Task: estimate the r2SCAN+U result for TiV7O12 [P1].
Answer: K/G 2.33, P-wave velocity VP 8.38 km/s, speed of sound (transverse waves) 4.38 km/s, average sound speed v_avg 4.90 km/s, Debye temperature θD 673 K and minimum lattice contribution to the thermal conductivity 2.0 W/mK

Task: estimate the r2SCAN result for Ca4 In1 O5 [#87] (remark: metallic, and in good metals electrons carry most of the heat).
Answer: K/G 1.76, P-wave velocity VP 6.98 km/s, speed of sound (transverse waves) 3.97 km/s, average sound speed v_avg 4.42 km/s, Debye temperature θD 545 K and minimum lattice contribution to the thermal conductivity 1.4 W/mK